DFT results

With r²SCAN+rVV10, we obtain for Sb(SO$_4$)Cl [P$\bar{1}$] a nuclear quadrupole coupling constant (NQCC) of ¹²¹Sb of 16.67 mm/s.